## RuAsSe (P21)
r2SCAN results
nonpolar reference energy per atom above the polar state: 414 meV atom⁻¹